{"compound": "UCuP₂", "space_group": "I4/mmm, No. 139", "method": "AM05", "net moment [μB/formula unit]": 1.55}
{"compound": "LuYTaVO8", "space_group": "C2", "method": "r2SCAN", "net magnetic moment per formula unit [μB]": 0.00}
{"compound": "2H-BaNiO₃", "space_group": "P6₃/mmc, No. 194", "method": "r²SCAN+rVV10", "magnetic moment per formula unit [μB]": 0.00}
{"compound": "HfVMn", "space_group": "Imma, No. 74", "method": "r2SCAN", "net moment [μB/formula unit]": 0.28}
{"compound": "Co₄InBi", "space_group": "P6̄m2, No. 187", "method": "WC", "remark": "another spin order may be lower", "magnetic moment [μB per formula unit]": 3.69}
{"compound": "Cu8PdO9", "space_group": "C2/c", "method": "HSE06", "total magnetic moment [μB/formula unit]": 0.00}
{"compound": "Zn₃Ta₂O₈", "space_group": "C2/c, No. 15", "method": "r2SCAN", "net moment per formula unit [μB]": 0.00}
{"compound": "BaSb₃", "space_group": "C2/m, No. 12", "method": "r2SCAN", "net magnetic moment per formula unit [μB]": 0.00}